{"compound": "melt-quenched amorphous La₄₀O₆₀", "system": "chlorine at an interstitial site, site-averaged, EF − E_VBM = 0, Cl₂ molecules as the reservoir", "method": "r2SCAN", "remark": "the same calculation in HSE06 failed its lab check; a learned potential made the glass", "formation energy in charge state 0 [eV]": -0.71, "formation energy in charge state -1 [eV]": -0.44}
{"compound": "AlSiCN", "space_group": "Pmn2₁, no. 31", "method": "r2SCAN", "bulk elastic modulus [GPa]": 218}